## Rb2KAg3Sb2 (R-3m), -1% biaxial strain in the (10-10) plane
r²SCAN results
average volume per atom: 33.1 Å³ per atom

## Ca₂Cu₂Ga (Immm, orthorhombic)
r²SCAN results
Im ε_inter at ħω = 0.5 eV: 35
Im ε_inter at ħω = 0.75 eV: 67
Im ε_inter at ħω = 1 eV: 39
Im ε_inter at ħω = 1.25 eV: 24
Im ε_inter at ħω = 1.5 eV: 24
Im ε_inter at ħω = 2 eV: 9.7

## Mg2TiIr2 (Cmmm)
r²SCAN results
Im ε_inter at ħω = 3 eV: 17
Im ε_inter at ħω = 5 eV: 12

## andalusite-type Al₂GeO₅ (110)
r²SCAN results
surface energy σ: 0.77 J m-2

## Pb₂NpTeO₈ (P2₁/c, monoclinic)
r²SCAN results
formation energy from the elements: -1.89 eV atom⁻¹

## Sc₃CuSi₂ (102) (Pnma, orthorhombic)
r²SCAN results
work function: 3.07 eV

## bcc W(100) with a Tb(0001) overlayer, coincidence cell 3
r2SCAN+rVV10 results
work of separation: 3.88 J m-2
d_min (film–substrate): 2.88 Å
work function difference (film minus the substrate): -1.14 eV

## Tl₂Sn₂S₃ (C2/c, monoclinic)
HSE results
computed direct band gap: 1.37 eV
computed band-gap energy (incl. SOC): 1.01 eV
computed lowest direct bandgap including spin-orbit interaction: 1.31 eV

## Sr₂NbWO₅N (Pmmm, orthorhombic)
rev-vdW-DF2 results
average volume per atom: 12.9 Å³ per atom

## Fe₅CoGa₂ (Pbam, orthorhombic)
r²SCAN results
per-atom electron population of the occupied Ga(4p) states: 2.7
gallium 4p band centre (filled states only, Fermi level at zero): -4.13 eV

## KZn₄P₃ (R3̄m, rhombohedral)
r²SCAN results
electron effective mass mn* (density of states): 2.4 m₀
effective density of states in the conduction band at 300 K: 9.3e+19 per cm³
ΔE to next CB: 0.78 eV
hole effective mass: 0.51 m₀
effective hole mass for density of states calculations: 1.1 m₀
valence-band effective DOS at 300 K: 2.9e+19 per cm³

## Ti₂Ta₂NbC₅ (R3m, rhombohedral)
r²SCAN results
formation energy from the elements: -0.81 eV atom⁻¹

## CuAu-I ordered InGaAs2 (P-4m2), Fe on Ga's site
r2SCAN+rVV10 with HSE06 band edges results
ZPL (h⁺ capture at q = -1): 0.54 eV
E_rel (h⁺ capture at q = -1): 0.06 eV
peak emission energy Eem for hole capture at charge -1 (if radiative): 0.48 eV
300 K emission peak width (FWHM) for capture of a VBM hole by the -1 charge state: 0.13 eV

## Sr₃SbAs (P2₁/c, monoclinic), Sb-121 Mossbauer data
r2SCAN+rVV10 results
Sb isomer shift δ (vs. InSb): 1.43 mm/s
e²qQ for Sb: 1.49 mm/s
Vzz(Sb): -3.40 ×10²¹ V/m²
antimony electric field gradient (EFG) asymmetry parameter: 0.70

## Se2S (P21), -2.4% biaxial strain in the (001) plane
MN15-L results
direction-averaged hole mass mh (harmonic mean): 1.088 m₀

## BaSnZrTiO6 (P4mm), -2.25% biaxial strain in the (001) plane
r²SCAN results
εzz (z normal to the (001) plane): 4.408 %

## MgNbCu₄ (F4̄3m, cubic), at the lattice parameters of MgZrCu₄
vdW-DF-C09 results
near-Fermi-level density of states (DOS, window half-width ≈ 0.2 eV): 0.865 states/eV per atom

## MgLa₂SiO₆ (R3̄, rhombohedral)
r2SCAN+D3(BJ) results
ε(0): 23.7

## Sr₂IrGa₃ (P6₃/mmc, hexagonal)
r²SCAN results
shear modulus μ: 44.2 GPa
elastic modulus: 108 GPa
Poisson's ratio ν: 0.22
crystal density: 7.53 g/cm^3
bulk modulus B: 59.8 GPa
universal anisotropy index A^U: 0.47

## Ag₄TeS₅ (I4/m, tetragonal)
HSE results
computed band-gap energy: 0.00 eV

## Ge(111) contacted by Rh₂Ge
r2SCAN with HSE06 band edges results
barrier height ΦBn: 0.65 eV
barrier height ΦBp: 0.00 eV

## BaFe₂(P₂O₇)F₂ (Pmmn, orthorhombic)
r2SCAN+U results
electron effective mass mn* (density of states): 8.3 m₀
effective density of states in the conduction band at 300 K: 6e+20 per cm³
energy offset of the next same-spin conduction band: 0.00 eV
effective hole mass for density of states calculations: 34 m₀
valence-band effective DOS at 300 K: 5e+21 per cm³
energy offset ΔE to the next same-spin valence band: 0.00 eV

## HgV₂O₆ (C2/m, monoclinic)
r2SCANh results
computed band-gap energy: 3.67 eV

## Ba₂CoRuO₆ (C2/m, monoclinic)
r2SCAN+U results
formation energy from the elements: -2.13 eV atom⁻¹

## Cu₂ZnSiSe₄ (Pmn2₁, orthorhombic), gap: own, wavelength: 589, thickness: 500
r2SCAN with independent particles and r2SCANh's gap results
difference in optical absorption threshold between polarizations: 0.25 eV
absorption coefficient at 589 nm: 2.97 per μm
maximum theoretical power conversion efficiency (PCE) of a solar absorber layer 500 nm thick: 24.4 %
high-frequency dielectric constant ε∞ in the independent-particle approximation: 7.30

## LiGaCl₄ (I4̄, tetragonal)
GGA-PBEsol results
remark: without LO-TO splitting
top zone-centre optical mode: 363 1/cm

## Sn₂Si₄C₅Ge (Pmm2, orthorhombic), under 10 GPa
HISS results
computed band-gap energy: 0.00 eV

## MoO₃ (R3c, rhombohedral), T/K = 600
r²SCAN results
κL along a: 2.9 W/(m·K)
phonon thermal conductivity along b: 2.9 W/(m·K)
LTC along the c-axis: 2.9 W/(m·K)

## CoPaO4 (P4/nbm)
r2SCAN+U results
ΔE_hull: 87 meV/atom
crystal density: 8.32 g/cm^3
formation energy with SOC: -2.745 eV atom⁻¹

## VPdPtAu (P4mm, tetragonal)
r2SCAN+SOC results
orbital magnetic moment of vanadium with spins along the a axis: 0.039 Bohr magnetons

## MnMo₇ (P4/mmm, tetragonal), +0.8% isotropic strain within the (100) plane
GGA-PBEsol results
near-Fermi-level density of states (DOS, window half-width ≈ 0.2 eV): 0.854 states/eV per atom
spin polarization P close to the Fermi level: 32.98 %
largest on-site spin moment: 1.859 Bohr magnetons
ΔE vs. the undeformed cell: 2.126 meV/atom
direction-averaged in-plane stress σip (positive for tension): 3.169 GPa

## Cr2Te3 (P-31c)
r²SCAN results
mean Bader effective charge QB of Cr: 0.99 e
mean Bader effective charge QB of Te: -0.66 e